compound & symmetry & system & method & remark & result \\
\hline
IrCaB & #12 & - & PBEsol & - & density of states within about 0.4 eV of the Fermi level 0.288 states/eV per atom \\
Mn4CoZnN2 & P-6m2 & - & r2SCAN & - & shear modulus 89.1 GPa; Young's modulus 216 GPa; Poisson ratio 0.21; density 6.84 g/cm³; hydrostatic bulk modulus 125 GPa; universal anisotropy index 0.02 \\
Bi$_2$Au$_4$Ba$_3$ & #12 & - & r2SCAN+rVV10 & - & states at Fermi level with spin-orbit coupling 0.36 per eV per atom \\
Ti$_2$GaC(0001) [P6$_3$/mmc]/GeO$_2$(101) [P4$_2$/mnm] & - & - & r2SCAN+rVV10 with HSE06 band edges & this method failed a lab check: a barrier's change between two metals on one substrate & electron barrier 1.05 eV; hole barrier 2.70 eV \\
Te & #148 & substitutional nitrogen atom & HSE06 & - & transition level above valence band (0/-1) 0.00 eV; transition level below conduction band (0/-1) 0.89 eV \\
V$_2$O$_3$ & #12 & - & PBEsol+DMFT & - & largest lasting moment of a d shell in the paramagnet 1.351 μB; largest instantaneous moment of a d shell 1.952 μB; mass enhancement of the quasiparticles 3.748 \\
TiAl$_2$NiO$_6$ & #146 & - & r2SCAN+U & the magnetic order is undecided & largest atomic moment 1.68 μB; magnetisation 0.25 T; lead of parallel spins over the best other order -0.1 meV per magnetic atom \\
TaP(101) [I4$_1$md]/CoB(001) [Pnma] & - & - & r2SCAN+rVV10 & - & work of separation 3.84 J/m²; shortest distance across 2.00 Å; contact potential -0.217 eV \\
KCsS & #131 & - & PBEsol & - & calculated band gap 1.73 eV \\
Pd$_2$Ba$_5$Na & #71 & - & r2SCAN & - & plasma frequency 2.15 eV; rms Fermi velocity 3.34 ×10⁵ m/s; resistivity times mean free path 38.1 ×10⁻¹⁶ Ω m²; lowest plasma frequency 1.86 eV; highest plasma frequency 2.55 eV; resistivity times mean free path along best axis 27.9 ×10⁻¹⁶ Ω m² \\
TaMnIr6 & P4/mmm & spins up-up-down & PBEsol & - & net moment 0.12 μB per atom \\
Ca4SiN4 & P21/c & Li on Ca's site, site 4e at 0.35 0.65 0.23, in the growth that favours it most & r2SCAN with HSE06 band edges & - & formation energy with Fermi level in mid gap 1.36 eV \\